Q: What does r2SCAN meta-GGA give for Ti2Mo2C3 [C2/m]?
A: The formation energy relative to the convex hull is 35 meV/atom, the cohesion energy is 6.83 eV per atom, the DOS at EF is 0.35 per eV per atom, the unenhanced Sommerfeld coefficient γ is 5.74 mJ/(mol K²) and the D_calc is 6.78 g cm⁻³.

Task: estimate the r2SCAN meta-GGA result for monoclinic Ba2 Ga2 Sr3 [C2/m, No. 12].
Answer: formation energy relative to the convex hull 55 meV/atom, cohesion energy 2.41 eV per atom, DOS at EF 0.66 per eV per atom, unenhanced Sommerfeld coefficient γ 10.85 mJ/(mol K²) and D_calc 3.72 g cm⁻³

Q: What does r2SCAN meta-GGA give for monoclinic Ba2 Ge1 Pd6 Sb1 [C2/m, No. 12]?
A: The formation energy relative to the convex hull is 33 meV/atom, the cohesion energy is 4.19 eV per atom, the DOS at EF is 0.42 per eV per atom, the unenhanced Sommerfeld coefficient γ is 9.9 mJ/(mol K²), the D_calc is 8.00 g cm⁻³ and the formation energy with SOC is -0.673 eV per atom.

Task: estimate the r2SCAN meta-GGA result for tetragonal Sb1 Zr2 [I4/mmm, No. 139].
Answer: molar heat capacity at constant volume at 50 K 23.4 J/(mol K), molar heat capacity at constant volume at 100 K 51.3 J/(mol K), molar heat capacity at constant volume at 200 K 67.5 J/(mol K), molar heat capacity at constant volume at 298 K 71.4 J/(mol K), molar heat capacity at constant volume at 600 K 73.8 J/(mol K) and molar heat capacity at constant volume at 1000 K 74.4 J/(mol K)

Q: What does r2SCAN meta-GGA give for tetragonal Ni1 Ru1 Si2 Y1 [I-4m2, No. 119]?
A: The formation energy relative to the convex hull is 15 meV/atom, the cohesion energy is 5.79 eV per atom, the DOS at EF is 0.47 per eV per atom, the unenhanced Sommerfeld coefficient γ is 5.50 mJ/(mol K²) and the D_calc is 6.50 g cm⁻³.

Q: What does r2SCAN meta-GGA give for triclinic Ag1 La3 Ru1 [P-1, No. 2]?
A: The formation energy relative to the convex hull is 39 meV/atom, the cohesion energy is 4.47 eV per atom, the DOS at EF is 0.76 per eV per atom, the unenhanced Sommerfeld coefficient γ is 8.95 mJ/(mol K²) and the D_calc is 7.10 g cm⁻³.

Task: estimate the r2SCAN+rVV10 result for orthorhombic Bi2 Ca1 [Cmcm, No. 63].
Answer: molar heat capacity at constant volume at 50 K 45.3 J/(mol K), molar heat capacity at constant volume at 100 K 63.9 J/(mol K), molar heat capacity at constant volume at 200 K 71.7 J/(mol K), molar heat capacity at constant volume at 298 K 73.5 J/(mol K), molar heat capacity at constant volume at 600 K 74.4 J/(mol K) and molar heat capacity at constant volume at 1000 K 74.7 J/(mol K)

Task: estimate the r2SCAN meta-GGA result for rhombohedral Ba2 Mg15 Sc2 [R-3m, No. 166].
Answer: formation energy relative to the convex hull 27 meV/atom, cohesion energy 2.03 eV per atom, DOS at EF 0.63 per eV per atom, unenhanced Sommerfeld coefficient γ 28.3 mJ/(mol K²) and D_calc 2.36 g cm⁻³